Simulation summary

Hf2Co3Ni [R-3m] / r²SCAN / quadrupole coupling size (Co) 24.8 MHz / highest NQR line (Co) 5.20 MHz / field gradient Vzz (Ni) -3.89 ×10²¹ V/m² / field gradient's asymmetry (Ni) 0.00 / quadrupole coupling size (Ni) 15.2 MHz / highest NQR line (Ni) 7.62 MHz
Pd3GeBi2 [Cmc21] / r²SCAN / colour CIELAB (L*) 83 / colour CIELAB (a*) -1 / colour CIELAB (b*) 2 / colour CIELAB (C*) 2
Y3Pd12Bi [P4/mmm] / r²SCAN / resistivity times mean free path along worst axis 31.8 ×10⁻¹⁶ Ω m²
α-Al(100)/orthorhombic SrZrO3(010) stack, fit 3 / r2SCAN+rVV10 with HSE06 band edges (remark: this method failed a lab check: a barrier's change between two metals on one substrate) / electron barrier 1.03 eV / hole barrier 4.27 eV
stannite-type Cu2FeGeSe4, (101) face, terminated by a half-occupied layer of Ge over Se / r²SCAN / moment within spheres of topmost atoms (Fe) 3.33 μB
Zr2Pd4Au3 [C2/m] / r²SCAN / elastic constant (C11) 255 GPa / elastic constant (C12) 150 GPa / elastic constant (C13) 121 GPa / elastic constant (C22) 226 GPa / elastic constant (C23) 147 GPa / elastic constant (C33) 236 GPa
Cs3Ir2H9 [P63/mmc], 193Ir Mössbauer spectrum / r²SCAN / isomer shift against Ir metal (Ir) 0.45 mm/s
SrTiVO5 [C2/c], Rb(Sr), 1-in-4 replacement / AM05 (remark: doubtful: the cells may differ in a second way, such as a distortion that only some of them made, so their differences needn't come from the stated change) / density of states within about 0.4 eV of the Fermi level 0.241 states/eV per atom / spin polarisation near the Fermi level 62.40 % / largest spin moment on one atom 0.989 μB
Pr2AlGe4 [Pnma] / GGA-PBEsol / formation energy -0.6 eV/atom
Ti2Se3 [P-31c] / r²SCAN / formation energy -1.4 eV/atom
MoNiAl [Imma] / r2SCAN+rVV10 / volume 13 Å³/atom
TiFeN [P4/nmm], all spins aligned parallel / rVV10 / net magnetic moment 0.6 μB/atom
trigonal Si3N4(10-10) covered by trigonal CaMg2As2(0001) / r2SCAN+rVV10 / work of separation 1.96 J/m² / shortest distance across 1.95 Å / interface dipole -0.95 eV
Sc4Ir7Ge6 [Im-3m] / r²SCAN / electrons per atom (filled shells, Sc 3d) 1.8 / band centre from the Fermi level (filled shells, Sc 3d) -2.97 eV / electrons per atom (filled shells, Ir 5d) 8.0 / band centre from the Fermi level (filled shells, Ir 5d) -3.18 eV / electrons per atom (filled shells, Ge 4s) 1.4 / band centre from the Fermi level (filled shells, Ge 4s) -9.61 eV
La4SiPTe2 [P2/m] / r2SCAN+rVV10 / states at Fermi level with spin-orbit coupling 0.32 per eV per atom
HfMoCu [P4/nmm] / r²SCAN / resistivity times mean free path along worst axis 24.2 ×10⁻¹⁶ Ω m²